Within r2SCAN+rVV10, C14H13CuN5O2 (P-1) is found to have an electron effective mass along b of 29 m_e.
CrP3O9 (C2/c) was studied in r2SCAN+U, where its electron mass parallel to the c-axis equals 23 m_e and its electron effective mass along b equals 30 m_e.
C21H23NO5S (P1) was studied in r2SCAN+rVV10, where its effective electron mass in the a direction equals 4.2 m_e.
Within r2SCAN+rVV10, C11H9ClN2 (P-1) is found to have an effective mass of electrons at an angle of 3° to the normal of the (100) plane of 2.5 m_e, a conduction-band effective mass at 5° from [011] of 3.5 m_e and a conduction-band effective mass at 6° from [01−1] of 6.8 m_e.
Within r2SCAN+rVV10, Cs2Ag2PdBr6 (C2/m) is found to have an electron effective mass along b of 1.7 m_e and an effective electron mass at 18° to the ab-plane normal of 28 m_e.
Within r2SCAN+rVV10, Li2TlSbBr6 (R-3) is found to have an electron mass m* in the basal (ab) plane of 0.87 m_e and an electron mass parallel to the c-axis of 0.66 m_e.
γ-Li3PS4 was studied in DFT-r2SCAN, where its effective electron mass in the a direction equals 0.54 m_e, its electron effective mass along b equals 1.2 m_e and its electron mass parallel to the c-axis equals 3.9 m_e.
Within r2SCAN+rVV10, CsTlNpSe3 (P21/m) is found to have an electron effective mass along b of 5.6 m_e.
Within DFT-r2SCAN, YTa(PO4)2(SO4) (Cc) is found to have an electron mass parallel to the c-axis of 2.4 m_e and an electron effective mass along b of 6.2 m_e.
Within DFT-r2SCAN, K2MgCuH5 (Cmc21) is found to have an effective electron mass in the a direction of 0.61 m_e, an electron effective mass along b of 1.2 m_e and an electron mass parallel to the c-axis of 2.2 m_e.
Within r2SCAN+U, Li2AgCrCl6 (R3) is found to have an electron mass m* in the basal (ab) plane of 3.9 m_e and an electron mass parallel to the c-axis of 2.1 m_e.
Within r2SCAN+rVV10, NaTl2AsCl6 (R-3) is found to have an electron mass m* in the basal (ab) plane of 0.96 m_e and an electron mass parallel to the c-axis of 0.60 m_e.
Within r2SCAN+U, KPbNiF6 (P312) is found to have an electron mass m* in the basal (ab) plane of 2.1 m_e and an electron mass parallel to the c-axis of 40 m_e.
Within DFT-r2SCAN, Zn2(SO3)(SO4) (P-1) is found to have a conduction-band effective mass at 21° from [1−1−1] of 0.51 m_e, a conduction-band effective mass at 12° from [101] of 0.70 m_e and a conduction-band effective mass at 30° from [110] of 2.0 m_e.
Within r2SCAN+U+rVV10, Cs3Mo2Cl9 (P63/mmc) is found to have an electron mass m* in the basal (ab) plane of 3.2 m_e and an electron mass parallel to the c-axis of 42 m_e.
CaRuO4F (C2/m) was studied in DFT-r2SCAN, where its effective electron mass at 13° to the a direction equals 3.2 m_e, its effective electron mass at 13° to the ab-plane normal equals 4.7 m_e and its electron effective mass along b equals 5.0 m_e.
Within r2SCAN+rVV10, InPSe3S (P1) is found to have an effective electron mass at 12° to the ab-plane normal of 0.69 m_e, a conduction-band effective mass at 19° from [1−10] of 1.0 m_e and a conduction-band effective mass at 17° from [10−1] of 1.1 m_e.
Within r2SCAN+U+rVV10, CsVCl3 (P63/mmc) is found to have an electron mass m* in the basal (ab) plane of 6.2 m_e and an electron mass parallel to the c-axis of 3.9 m_e.
Within DFT-r2SCAN, ScAl2B28 (P1) is found to have a conduction-band effective mass at 26° from [111] of 0.63 m_e, an effective mass of electrons in the [10−1] direction of 0.85 m_e and an electron effective mass me* (14° off the b-axis) of 1.0 m_e.
RaAc2PdO5 (P4/mbm) was studied in DFT-r2SCAN, where its electron mass m* in the basal (ab) plane equals 3.8 m_e and its electron mass parallel to the c-axis equals 9.2 m_e.
TbBrCl2 (C2/m) was studied in r2SCAN+rVV10, where its electron effective mass along b equals 0.80 m_e, its conduction-band effective mass at 2° from [101] equals 0.82 m_e and its conduction-band effective mass at 6° from [10−1] equals 2.8 m_e.
K2Cu2(SO4)3 (P212121) was studied in DFT-r2SCAN, where its effective electron mass in the a direction equals 12 m_e.
Within DFT-r2SCAN, La4PtO7 (C2/m) is found to have an electron effective mass along b of 0.15 m_e, an effective electron mass at 6° to the a direction of 2.6 m_e and an effective electron mass at 6° to the ab-plane normal of 30 m_e.
Within DFT-r2SCAN, AgAsOSe (P21) is found to have an effective electron mass at 21° to the a direction of 0.56 m_e, an electron effective mass along b of 0.65 m_e and a conduction-band effective mass at 10° from [10−1] of 1.6 m_e.